Calculated properties

crystal  symmetry  method  ⟨d⟩ from the Pb site to its 6 NNs [Å]
monoclinic SnPbSi2O8  P2/m, #10  r2SCAN  2.127